Computed values

Formula	Case	Theory	Remark	Result
amorphous SnO (atomic ratio Sn:O = 33.3:66.7)	H$_\text{i}$ defect, mean over sites, Fermi level at the valence band's top, against H2 molecules	r2SCAN meta-GGA	the same calculation in HSE06 failed its lab check; a learned potential made the glass; only 1 of 6 sites gave a value	formation energy (charge -1) 1.46 eV
amorphous SiNO (atomic ratio Si:N:O = 40:40:20)	C$_\text{O}$ defect, mean over sites, Fermi level at the valence band's top, against graphite and O2 molecules	r2SCAN meta-GGA	the same calculation in HSE06 failed its lab check in oxides; a learned potential made the glass	formation energy (charge +2) 7.64 eV; formation energy (charge +1) 7.39 eV; formation energy (charge 0) 7.97 eV; formation energy (charge -1) 9.44 eV; formation energy (charge -2) 11.93 eV
rock-salt sodium iodide	Schottky pair	r2SCAN meta-GGA	-	formation energy (far apart and fully charged) 1.67 eV
amorphous ZrO (atomic ratio Zr:O = 33.3:66.7)	N$_\text{i}$ defect, mean over sites, Fermi level at the valence band's top, against N2 molecules	HSE06 hybrid DFT	this method failed its lab check; a learned potential made the glass	formation energy (charge +1) 1.17 eV; formation energy (charge 0) 3.70 eV; formation energy (charge -1) 6.22 eV; formation energy (charge -2) 9.94 eV; formation energy (charge -3) 12.44 eV
amorphous LaAlO (atomic ratio La:Al:O = 20:20:60)	Cl$_\text{O}$ defect, mean over sites, Fermi level at the valence band's top, against Cl2 molecules and O2 molecules	HSE06 hybrid DFT	this method failed its lab check; a learned potential made the glass	formation energy (charge +1) -0.25 eV
amorphous InO (atomic ratio In:O = 40:60)	Ca$_\text{In}$ defect, mean over sites, Fermi level at the valence band's top, against fcc Ca and tetragonal In	r2SCAN meta-GGA	the same calculation in HSE06 failed its lab check; a learned potential made the glass	formation energy (charge 0) -1.12 eV; formation energy (charge -1) -0.89 eV
amorphous AlSiO (atomic ratio Al:Si:O = 25:12.5:62.5)	H$_\text{O}$ defect, mean over sites, Fermi level at the valence band's top, against H2 molecules and O2 molecules	r2SCAN meta-GGA	the same calculation in HSE06 failed its lab check; a learned potential made the glass	formation energy (charge +1) 2.81 eV; formation energy (charge 0) 6.91 eV; formation energy (charge -1) 10.35 eV
amorphous YO (atomic ratio Y:O = 40:60)	Bi$_\text{Y}$ defect, mean over sites, Fermi level at the valence band's top, against rhombohedral Bi and hcp Y	r2SCAN meta-GGA	the same calculation in HSE06 failed its lab check; a learned potential made the glass	formation energy (charge +2) 4.96 eV; formation energy (charge +1) 5.81 eV; formation energy (charge 0) 6.37 eV; formation energy (charge -1) 9.60 eV